First-principles data

YHfCoAs2 [P63mc] / r2SCAN / occupied As 4s band center relative to the valence band maximum -12.03 eV / n(As 4p) per atom summed over filled states 3.9 / occupied As 4p band center relative to the valence band maximum -4.10 eV
MgS2O6·6H2O [P-1] / r²SCAN+rVV10 shifted to the HSE06 gap / principal index of refraction at λ = 589 nm with vibration direction 42° from c 1.49 / index of refraction at 39° to the b-axis for a wavelength of 589 nm 1.50 / index of refraction at 51° to the b-axis for a wavelength of 589 nm 1.52
BaNiRh2 [R-3m] / r2SCAN / Ba 5d partial density of states at the Fermi level per eV per Ba atom 0.068 / Ni 3d partial density of states at the Fermi level per eV per Ni atom 1.37 / Rh 4d partial density of states at the Fermi level per eV per Rh atom 0.74
ZnAl2GeN4 [Pmn21] / r2SCAN / compression modulus 199 GPa
A-site-ordered perovskite GdCu3Mn4O12 / r²SCAN+U / highest O NQR frequency 1.34 MHz
γ2-Mn5Al8 [R3m] / r2SCAN (remark: metallic, and in good metals electrons carry most of the heat) / ratio of bulk modulus to shear modulus 1.40 / longitudinal sound velocity 6.26 km/s / shear-wave speed cs 3.79 km/s / average elastic wave velocity vm 4.19 km/s / Debye temperature (ΘD) 512 K / κ_min 1.3 W/mK
antifluorite dicalcium germanide, point defect Y_Ca / r²SCAN with HSE06 band edges / transition level ε(0/+1) measured from the VBM 1.01 eV / donor ionization energy (0/+1) 0.02 eV
Ho3ScO6 [R-3] / r2SCAN / electron effective mass 0.56 m₀